Calculated properties

compound & symmetry & functional & result \\
\hline
Cs$_{2}$PbS$_{2}$O$_{8}$ & R-3m & DFT-PBEsol & min. optical phonon freq. at Γ (imag. as negative) -34.03 cm^-1; mean electronic dielectric constant ε$_{∞}$ 3.109; direction-averaged n(0) 1.763; birefringence n$_{∥}$ − n$_{⊥}$ relative to the optic axis -0.079 \\
K$_{2}$ZnSe$_{2}$ & Ibam & PET-OMAD-S (machine-learned potential) & min. optical phonon freq. at Γ (imag. as negative) 61.78 cm^-1 \\